{"compound": "In₄Ag₃Ba", "space_group": "P4/mmm, tetragonal", "method": "DFT (r2SCAN)", "orbital-resolved DOS at EF for Ba 5d (eV⁻¹ per Ba atom)": 0.58, "orbital-resolved DOS at EF for Ag 4d (eV⁻¹ per Ag atom)": 0.052, "orbital-resolved DOS at EF for In 5s (eV⁻¹ per In atom)": 0.073, "orbital-resolved DOS at EF for In 5p (eV⁻¹ per In atom)": 0.49}
{"compound": "HgCu₂SiS₄", "space_group": "Pmn2₁, orthorhombic", "system": "2p3/2 core orbital of sulfur", "method": "hybrid DFT (HSE06)", "binding energy below the valence band edge [eV]": 161.33}
{"compound": "Tm2Ru2O7", "space_group": "Fd-3m", "method": "PBEsol+U", "remark": "without LO-TO splitting", "highest optical phonon frequency at Γ [cm-1]": 731}
{"compound": "K₈Sb₂Te", "space_group": "Immm, orthorhombic", "method": "r2SCAN+rVV10", "minimum K–Te interatomic distance [Å]": 3.49, "K–K nearest-neighbor distance [Å]": 3.50, "minimum K–Sb interatomic distance [Å]": 3.55}